When ZrTaSi2Te2 [Imma, #74] is calculated with vdW-DF-C09, the theoretical band gap is 0.00 eV. We ran r2SCAN+rVV10 on Rb3Bi3ZrS8 [R-3m, #166] and found that its theoretical band gap is 2.12 eV. We ran DFT-r2SCAN on LaPdPtAl [R3m, #160] and found that its theoretical band gap is 0.00 eV. When Mn2MoSe4 [P1, #1] is calculated with DFT-HSE06, the theoretical band gap is 0.14 eV. When TlMn2Se4 [P2/m, #10] is calculated with DFT-HSE06, the theoretical band gap is 0.00 eV. We ran DFT-HSE06 on Pb4SnTe5 [R-3m, #166] and found that its theoretical band gap is 0.92 eV. When Pb0.8Sn0.2Te (alloy, Fm-3m) is measured, the band gap is 0.21 eV (300 K, p-type, near-surface region, from extrapolation of capacitance curve, electrolyte capacitance-voltage). We ran DFT-HSE06 on C16H10CdN4O4S2 [P-1, #2] and found that its theoretical band gap is 3.69 eV. When LaYTi2O6 [Pmc21, #26] is calculated with DFT-HSE06, the theoretical band gap is 2.16 eV.